Calculated properties

NbV₂B₆ [P6/mmm, #191] by r2SCAN => conventional cell volume 74.79 Å³, number of formula units Z 1